Computed values

r2SCAN run on Co1 Nb1 Pt2 (Pmmn, no. 59) finished: electronic density of states N(EF) with SO coupling = 0.44 per eV per atom, atomisation energy per atom including spin-orbit effects = 5.91 eV atom⁻¹
HSE06 run on Dy1 Mo1 O6 Sr2 (P2₁/c, no. 14) finished: electronic contribution to the dielectric constant = 4.48, real part of the refractive index = 2.12, birefringence = 0.032, below-gap reflectance = 0.128, electronic contribution to the polarizability = 17.8 Å³ per formula unit